Simulation summary

## V2Fe5Pt (C222)
PBEsol+DMFT results
electronic heat capacity coefficient: 56.136 mJ/(mol K²)

## TiNb2TaC4 (Pmmm)
PBEsol+DMFT results
electronic heat capacity coefficient: 7.512 mJ/(mol K²)

## La2TiZnAs2O2 (P-4m2)
PBEsol+DMFT results
electronic heat capacity coefficient: 13.088 mJ/(mol K²)

## IrCo(0 0 1) (I41/amd), film 3.7 angstroms in thickness
PBEsol+DMFT results
electronic heat capacity coefficient: 21.22 mJ/(mol K²)